DFT results

crystal & space group & case & functional & remark & result \\
\hline
Pd2CuAu3In3 & P-62m & - & DFT-r2SCAN & - & reflectance at 450 nm 52 %; reflectance at 550 nm 61 %; reflectance at 633 nm 78 %; reflectance at 650 nm 79 % \\
Ag (001) on IrO₂ (101) & - & - & r²SCAN+rVV10 & - & work of separation (WoS) 1.57 J/m²; work of adhesion (lesser of the work of separation and twice the metal surface energy) 1.57 J/m²; contact angle θ 78 °; vertical distance across the interface 1.82 Å \\
HgCd3S4 & P-43m & (110) surface & r²SCAN+rVV10 & - & surface energy per unit area 0.53 J/m² \\
amorphous O₀.₅₇₁₄In₀.₁₄₂₉Ga₀.₁₄₂₉Zn₀.₁₄₂₉ & - & V_O & DFT-HSE06 & this method missed its lab check; a learned potential made the glass & 1σ site-to-site variation in the vertical trap level above EV, charge state change 0 to +1 0.43 eV \\
tetragonal Zr-Mn-Cu compound Zr₄MnCu(310) surface & I422 & - & DFT-r2SCAN & - & work function 3.63 eV \\
monoclinic Ag₃SbSe₂S₂ & C2 & W_Sb, at the allowed chemical potentials that minimize its formation energy & r²SCAN+rVV10 with HSE06 band edges & further charges may be stable & defect formation energy of the +1 charge state for EF at the valence band edge 0.57 eV; defect formation energy of the 0 charge state for EF at the valence band edge 1.63 eV \\
monoclinic BAsO₃ & P2₁/c & - & r²SCAN+rVV10 & - & energy above the convex hull 44 meV atom⁻¹; cohesive energy of the solid 5.48 eV atom⁻¹; mass density 3.56 g cm⁻³ \\
orthorhombic La-Ni-Zn compound La₂Ni₉Zn & Cmmm & - & DFT-r2SCAN & - & average Bader volume of La 19.4 Å3; average Bader volume of Ni 13.2 Å3; average Bader volume of Zn 13.4 Å3 \\
K3Sm2ErSe6 & C2/m & - & r²SCAN+rVV10 & - & shortest Er–Se distance 2.86 Å; shortest Sm–Se distance 2.93 Å; shortest K–Se distance 3.26 Å \\
monoclinic ordered Sn₀.₅Ge₀.₅S₂ & C2/m & - & r²SCAN+rVV10 & - & pressure coefficient of the band gap dE_g/dP 7.0 meV/GPa; calculated V(dE_g/dV) -0.19 eV; calculated direct band gap deformation potential ∂Eg,dir/∂ln V 2.94 eV; bulk modulus (K) 26.4 GPa \\
cubic Nb-V-Mo compound NbVMo₂ & Fm-3m & - & r²SCAN+rVV10 & - & DOS near EF (about ±0.2 eV) 0.649 states/eV per atom; Fermi-surface average of vF 6.874 10⁵ m/s \\
Fm-3m Ag (100) deposited on I4/mmm Ba₂PbO₄ (001) & - & - & r²SCAN+rVV10 with HSE06 band edges & this method failed a lab check: a barrier's change between two metals on one substrate & Schottky barrier height for electrons 0.0178 eV; Schottky barrier height for holes 2.39 eV \\
orthorhombic barium gallium tin silicide (Ba₃Ga₂SnSi) & Imm2 & - & DFT-r2SCAN & - & reflectance at 450 nm 44 %; reflectance at 550 nm 44 %; reflectance at 633 nm 42 %; reflectance at 650 nm 42 % \\
orthorhombic iridium palladium germanide (IrPdGe₂) & Pmn2₁ & - & DFT-r2SCAN & - & D(EF) 0.15 per eV per atom \\
Cu3N & Pm-3m & - & r²SCAN+SOC & - & SOC-induced split-off energy of the valence band 0.10 eV; spin splitting ΔEVB 0.00 meV; spin-splitting coefficient αVB 0.00 eV Å; SOC-induced conduction-band spin splitting 0.00 meV; k-linear conduction-band spin-splitting coefficient 0.00 eV Å \\
Mo2Ni3Pt3 & Immm & - & DFT-r2SCAN & - & occupation n_4d per Mo atom 5.2; molybdenum 4d band centre (filled states only, Fermi level at zero) -3.12 eV; occupation n_3d per Ni atom 8.8; nickel 3d band centre (filled states only, Fermi level at zero) -1.87 eV; occupation n_5d per Pt atom 8.9; platinum 5d band centre (filled states only, Fermi level at zero) -3.88 eV \\
LiC2N2Br & C2/m & - & PET-MAD-S 1.6 (machine-learned potential) & - & VRH shear modulus G 11.22 GPa; modulus of elasticity (Hill average) 28.32 GPa; Poisson's ratio (Voigt–Reuss–Hill average) 0.263; longitudinal sound velocity vl (polycrystalline) 4.015 km s⁻¹; polycrystalline transverse sound velocity 2.278 km s⁻¹; elastic Debye temperature θD 288.9 K \\
CaFe2O4-type CaCo₂O₄ & - & Cl_O, 4c site (0.3, 0.25, 0.85), most favorable growth conditions for this defect & r²SCAN with HSE06 band edges & further charges may be stable & defect formation energy of the +1 charge state for EF at the valence band edge 1.28 eV; defect formation energy of the 0 charge state for EF at the valence band edge 3.71 eV \\
orthorhombic ordered Sr₀.₂₅Ca₀.₇₅S & Cmmm & holes in the valence band & HSE06+SOC & - & thermoelectric power at 900 K and a carrier density of 1e+18 cm⁻³ 706 μV K⁻¹; thermoelectric power at 900 K and a carrier density of 1e+19 cm⁻³ 508 μV K⁻¹; thermoelectric power at 900 K and a carrier density of 1e+20 cm⁻³ 315 μV K⁻¹; thermoelectric power at 900 K and a carrier density of 1e+21 cm⁻³ 145 μV K⁻¹ \\
trigonal yttrium copper phosphide (YCu₃P₂) & P-3m1 & (11-20) slab, t_film = 5.9 Å & DFT-r2SCAN & - & work function 4.22 eV \\
tetragonal cesium gold fluoride (Cs₅Au₄F) & I4 & - & DFT-r2SCAN & - & Vzz(F) -0.072 ×10²¹ V/m²; asymmetry parameter η of the F EFG tensor 0.00 \\
triclinic C₁₂H₈Hg₂I₄N₆ & P-1 & - & DFT-HSE06 & - & calculated VBM–CBM gap 1.98 eV \\
orthorhombic barium strontium tin oxide (BaSrSnO₄) & Cmcm & - & DFT-r2SCAN & - & bulk modulus B 117 GPa \\
YCu2Ge & Cmcm & - & DFT-r2SCAN & - & Y 4d contribution to N(EF) in states per eV per Y atom 0.66; Cu 3d contribution to N(EF) in states per eV per Cu atom 0.17; Ge 4s contribution to N(EF) in states per eV per Ge atom 0.024; Ge 4p contribution to N(EF) in states per eV per Ge atom 0.55 \\